DFT results

| crystal | space group | theory | atomic volume [A^3/atom] |
|---|---|---|---|
| La2Pd3AgSn4 | P-4m2 | DFT-r2SCAN | 23.1 |